MgNiSi in No. 63, no spin | r²SCAN | density 4.61 g/cm³ | cohesive energy 4.09 eV/atom | states at Fermi level 0.194 per eV per atom
Pb<sub>2</sub>InS<sub>2</sub>Cl in No. 156 | r2SCAN+rVV10 | net moment 0.00 μB/atom
NbRe2 in P-3m1 | r²SCAN | root-mean-square Fermi velocity 7.37 10⁵ m/s
Tl<sub>2</sub>ZrSnS<sub>4</sub> in No. 15 | r²SCAN | volume 25.4 Å³/atom